We ran vdW-DF3-opt2 on 1T-CrTe₂ and found that its spin moment at the Cr site is 2.65 μ_B.